When Sc$_{5}$MgAu$_{6}$ in Immm, no. 71 is calculated with r²SCAN, the B$_{0}$ is 107 GPa.
When Mn(H$_{2}$PO$_{4}$)$_{2}$·4H$_{2}$O in P$\bar{1}$, no. 2 is calculated with r2SCAN+U+rVV10, the elastic modulus c$_{11}$ is 47.8 GPa, the elastic modulus c$_{12}$ is 22.4 GPa, the elastic modulus c$_{13}$ is 19.0 GPa, the elastic modulus c$_{22}$ is 64.2 GPa, the elastic modulus c$_{23}$ is 28.0 GPa and the elastic modulus c$_{33}$ is 56.3 GPa.
When Ac$_{2}$ZnPtO$_{6}$ in P2$_{1}$/c, no. 14 is calculated with r²SCAN, the zz component of the Zn electric-field-gradient tensor in its principal axis system is 0.35 ×10²¹ V/m², the asymmetry parameter of the electric field gradient at Zn is 0.28, the absolute value of the nuclear quadrupole coupling constant of zinc is 1.02 MHz, the highest ν$_{NQR}$(Zn) is 0.302 MHz, the zz component of the Ac electric-field-gradient tensor in its principal axis system is -21.4 ×10²¹ V/m² and the asymmetry parameter of the electric field gradient at Ac is 0.20.
When Cs2TiCl4Br2 in C2/m (on the lattice of Cs2HfCl4Br2) is calculated with DD-RSH-CAM+SOC, the theoretical minimum vertical band gap is 4.981 eV.